First-principles data

LDA predicts that ZnPtNi₂N [P4/mmm] has a unit-cell volume of 54.51 Å³, a number of atoms in the cell of 5 and a volume per atom of 10.90 Å³. PET-MAD-S 1.6+D3(BJ) (machine-learned potential) gives IrSeF [R3m] a cell volume V (hexagonal axes, Z = 3) of 156.1 Å³. r2SCAN+rVV10 predicts that Te₂Se [P-3m1] has a unit cell volume of 84.96 Å³ and a number of atoms in the cell of 3. r²SCAN gives YPt₉Al₂ [P4/mmm] a volume of the conventional unit cell of 186.6 Å³ and a number of formula units Z of 1. GGA-PBEsol predicts that SrCaZnN2 [I4mm] has a unit-cell volume of 171.8 Å³ and a number of formula units Z of 2. r²SCAN predicts that Ca₄Al₆WO₁₆ [I-4] has a volume of the conventional unit cell of 808.9 Å³ and a number of atoms in the cell of 54. HSE gives CsSnI₃ (cesium tin triiodide) [R-3] a conventional cell volume (hexagonal axes) of 1679 Å³ and a number of formula units Z of 6. BLYP gives 2H-tin(IV) sulfide (remark: it relaxed far from the starting structure) a volume of the conventional unit cell of 133.7 Å³ and a number of formula units Z of 1. r2SCAN+rVV10 predicts that CdGaAlTe₄ [I-4] has a volume of the unit cell (Z = 2) of 446.2 Å³. r²SCAN gives PtTe2 [Pnnm] a conventional cell volume of 156.3 Å³, a number of formula units Z of 2 and a volume per atom of 26.05 Å³. r2SCAN+U predicts that Ba₂VO₄ [P2₁/c] has a unit cell volume of 485.2 Å³ and a number of atoms in the cell of 28. r2SCAN+U predicts that PtVO₂ [Pm] has a unit cell volume of 383.4 Å³ and a number of formula units Z of 8. r²SCAN gives Hf2TaPbB4 [Immm] a unit cell volume of 430.7 Å³ and a number of formula units Z of 4. rigid-ion Morse (force field) gives ZrTi₃O₈ [I-42m] a conventional cell volume of 270.9 Å³ and a number of atoms in the cell of 24. GGA-PBEsol gives Y₃CoInS₇ [P6₃] a unit cell volume (24 atoms) of 481.0 Å³. SevenNet-l3i5 (machine-learned potential) gives Ni₂Cu₃ [R-3m] a unit cell volume (hexagonal axes) of 170.8 Å³ and a number of atoms in the cell of 15. SevenNet-0 (machine-learned potential) predicts that EuSrSe₂ [P4/mmm] has a volume of the unit cell of 121.5 Å³ and a number of formula units Z of 1. PET-OMAD-S (machine-learned potential) gives Ga₃AlAs₂Bi₂ [Cmm2] a conventional cell volume of 431.7 Å³ and a number of formula units Z of 2. r²SCAN gives MgSc2Hf [R-3m] a unit cell volume (hexagonal axes) of 284.4 Å³ and a number of atoms in the cell of 12. GGA-PBEsol predicts that LaYO₃ (lanthanum yttrium oxide) [R-3c] has a cell volume (hexagonal axes, Z = 6) of 453.4 Å³. r2SCAN+rVV10 predicts that SmBr₃ (samarium(III) bromide) [Cmcm] has a unit-cell volume of 466.4 Å³ and a number of formula units Z of 4. GGA-PBEsol gives Ti₇Mn₂ [C2/m] a unit cell volume of 268.3 Å³, a number of atoms in the cell of 18 and a volume per atom of 14.90 Å³. r2SCANh predicts that Zn16Si7CO32 [Cm] has a unit cell volume (112 atoms) of 1356 Å³. r²SCAN predicts that C14 Laves phase ZrRu₂ has a unit cell volume of 196.3 Å³, a number of formula units Z of 4 and a volume per atom of 16.36 Å³.